DFT results

- Cu3Ti-type Cu$_{3}$Sn: r²SCAN, quasi-harmonic to first order mean linear thermal expansion coefficient at room temperature from r2SCAN 19.3 ×10⁻⁶ K⁻¹, average Grüneisen parameter at room temperature (r2SCAN) 2.43, constant-volume thermal pressure coefficient at room temperature from the r2SCAN functional 6.92 MPa/K [experimental value: linear thermal expansion coefficient = 19 10⁻⁶/K (orthorhombic Cu3Ti type)]
- Al2 Fe1 Pu1 (Cmcm): r²SCAN, quasi-harmonic to first order mean linear thermal expansion coefficient at room temperature from r2SCAN 12.45 ×10⁻⁶ K⁻¹, linear thermal expansivity α averaged from 300 K to 1000 K using the r2SCAN meta-GGA 13.3 ×10⁻⁶ K⁻¹, average Grüneisen parameter at room temperature (r2SCAN) 1.44, constant-volume thermal pressure coefficient at room temperature from the r2SCAN functional 3.21 MPa/K
- Ca1 O4 Se1 (I4$_{1}$/a): r²SCAN+rVV10, quasi-harmonic to first order mean linear thermal expansion coefficient at room temperature from r2SCAN 13.0 ×10⁻⁶ K⁻¹, linear thermal expansivity α averaged from 300 K to 1000 K using the r2SCAN meta-GGA 14.5 ×10⁻⁶ K⁻¹, average Grüneisen parameter at room temperature (r2SCAN) 1.40, constant-volume thermal pressure coefficient at room temperature from the r2SCAN functional 3.45 MPa/K
- C2 Ga1 Zr4 (Cmcm): r²SCAN, quasi-harmonic to first order mean linear thermal expansion coefficient at room temperature from r2SCAN 6.4 ×10⁻⁶ K⁻¹, linear thermal expansivity α averaged from 300 K to 1000 K using the r2SCAN meta-GGA 7.2 ×10⁻⁶ K⁻¹, average Grüneisen parameter at room temperature (r2SCAN) 1.39, constant-volume thermal pressure coefficient at room temperature from the r2SCAN functional 3.02 MPa/K